Simulation summary

formula; symmetry; system; functional; size of cubic forces relative to harmonic forces in per cent for classical thermal motion; four-phonon percentage of the total scattering rate of heat-carrying phonons; off-diagonal contribution to lattice thermal conductivity in percent
YBiFe2O6; R3; 300 K; r2SCAN+U; 15; 7; 14
SrMg2(AsO4)2; P-1; 300 K; r2SCAN; 15; 6; 16
FeGeMoO6; P4_2nm; 600 K; r2SCAN+U; 19; 7; 15
Na2Cu2TeO6; C2/m; 600 K; r2SCAN; 21; 16; 14
hexagonal dipraseodymium trioxide; -; 600 K; r2SCAN; 22; 23; 16
Ba2CuScO4; P4/mmm; at 300 K; r2SCAN; 17; 13; 7
ferroelectric orthorhombic zirconium(IV) oxide; -; 300 K; r2SCAN; 12; 3; 6
Cu2MgMnS4; I-42m; 300 K; r2SCAN; 25; 18; 2
Ga4Al2O9; P-3c1; 300 K; r2SCAN; 12; 4; 6
zinc orthosilicate (Zn2SiO4); I-42m; 600 K; r2SCAN; 21; 17; 3
Cs2MnTiSe4; Fddd; 300 K; r2SCAN+rVV10; 20; 16; 17
CsTmZnTe3; Cmcm; 300 K; r2SCAN+rVV10; 22; 11; 6